Simulation summary

## LaCuP [P-6m2]
DFT (r2SCAN) results
VLT (10 nm film): 30 %
width of the photon-energy range with hyperbolic dispersion: 0.00 eV
interband ε2 averaged over 800–2500 nm: 7.4

## K2TlTeS [P21/m, no. 11]
r²SCAN+rVV10 results
VLT (10 nm film): 76 %
width of the photon-energy range with hyperbolic dispersion: 1.42 eV
interband ε2 averaged over 800–2500 nm: 0.53